DFT results

Task: estimate the hybrid DFT (HSE06) result for a-Si₀.₄₇Al₀.₄₆Ti₀.₀₇O₁.₄₉N₀.₁₈ (remark: a learned potential made the glass).
Answer: calculated bandgap with tail states 3.544 eV